DFT results

Task: estimate the revTPSS result for Cu3VS4 [P-43m].
Answer: unit cell volume 142.2 Å³, number of formula units Z 1 and volume per atom 17.77 Å³

Q: What does HSE06 hybrid DFT give for LaNi2In [R-3m]?
A: The unit cell volume (hexagonal axes) is 239.9 Å³ and the number of atoms in the cell is 12.

Task: estimate the Stillinger-Weber (force field) result for monoclinic Cd6Zn4Se2Te5S3 [No. 6].
Answer: unit cell volume 549.3 Å³, number of formula units Z 1 and volume per atom 27.47 Å³

Task: estimate the DFT (PBEsol) result for cubic SnGeSe2 [No. 227].
Answer: unit cell volume 1519 Å³, number of atoms in the cell 64 and volume per atom 23.73 Å³